Simulation summary

When AcAlNpO6 [P312] is calculated with r²SCAN+U, the energy above the convex hull is 19 meV atom⁻¹ and the mass per unit volume is 7.46 g/cm^3.

We ran SevenNet-0 (machine-learned potential) on Al<sub>3</sub>W<sub>3</sub>Nb<sub>2</sub>TaTi<sub>3</sub> [Imm2, orthorhombic] and found that its E<sub>f</sub> is -0.25 eV atom⁻¹.

We ran DFT (r2SCAN) on Rb2NbOF5 [I4mm] and found that its E<sub>f</sub> is -3.23 eV atom⁻¹.

When K<sub>2</sub>Ca<sub>2</sub>SbBi [P4mm, tetragonal] is calculated with DFT-PBEsol, the ε<sub>s</sub> is 13.7.